First-principles data

[r²SCAN with HSE06 band edges] monoclinic AlNbO4 [C2/m], Si on Al's site, in the growth that favours it most (remark: further charges may be stable): defect formation energy of the +1 charge state for E_F at the valence band edge = -3.10 eV, defect formation energy of the 0 charge state for E_F at the valence band edge = 1.30 eV
[r²SCAN with HSE06 band edges] HgBeSe2 [Pna21], Al on Be's site, in the growth that favours it most: defect formation energy of the +1 charge state for E_F at the valence band edge = -1.00 eV, defect formation energy of the 0 charge state for E_F at the valence band edge = 0.91 eV, defect formation energy of the -1 charge state for E_F at the valence band edge = 3.36 eV
[r²SCAN with HSE06 band edges] sinoite (Si2ON2), Fe-on-Si substitution, in the growth that favours it most: defect formation energy of the +2 charge state for E_F at the valence band edge = 3.11 eV, defect formation energy of the +1 charge state for E_F at the valence band edge = 3.08 eV, defect formation energy of the 0 charge state for E_F at the valence band edge = 3.91 eV, defect formation energy of the -1 charge state for E_F at the valence band edge = 5.63 eV, defect formation energy of the -2 charge state for E_F at the valence band edge = 10.62 eV
[r²SCAN with HSE06 band edges] orthorhombic AgAlO2, Ag interstitial, in equilibrium with the phases into which the crystal would decompose: defect formation energy of the 0 charge state for E_F at the valence band edge = 2.79 eV